We ran r²SCAN+U on the barium nickel titanium oxide BaNi₂TiO₆ (P1, #1) and found that its unit-cell volume (Z = 4) is 468.4 Å³.

When cubic perovskite CaO₃Ti is calculated with DFT (LDA), the volume of the unit cell (5 atoms) is 55.40 Å³.